## Hf₆NiSn₂ (No. 189)
r2SCAN results
ε2^inter(0.5 eV): 44
ε2^inter(0.75 eV): 27
ε2^inter(1 eV): 19
ε2^inter(1.25 eV): 18
ε2^inter(1.5 eV): 25
ε2^inter(2 eV): 19

## Sc₃Al₃C (No. 227)
r2SCAN results
ε2^inter(3 eV): 17
ε2^inter(5 eV): 8.7

## TaNb₁₄In (No. 123)
r2SCAN results
ε2^inter(3 eV): 18
ε2^inter(5 eV): 17

## Au₄In₂SnBi (No. 69)
r2SCAN results
ε2^inter(3 eV): 5.5
ε2^inter(5 eV): 3.3

## HfPdPtCu (No. 119)
r2SCAN results
ε2^inter(3 eV): 18
ε2^inter(5 eV): 10

## CsCl-type PuTe
r2SCAN+rVV10 results
ε2^inter(3 eV): 7.8
ε2^inter(5 eV): 14

## K2LuIrO6 (Fm-3m)
r2SCAN results
ε2^inter(0.5 eV): 1.7
ε2^inter(0.75 eV): 27
ε2^inter(1 eV): 4.3
ε2^inter(1.25 eV): 1.1
ε2^inter(1.5 eV): 1.7
ε2^inter(2 eV): 10

## UReB3 (P63/mmc)
r2SCAN results
ε2^inter(3 eV): 20
ε2^inter(5 eV): 10